First-principles data

[DFT-r2SCAN] TiVNi in I4mm, No. 107: unit cell volume = 79.94 Å³, number of formula units Z = 2